Simulation summary

Calculations on Fe8Ag in I4/mmm with EAM (force field) yield a volume of the unit cell (18 atoms) of 221.8 Å³ and a volume per atom of 12.32 Å³.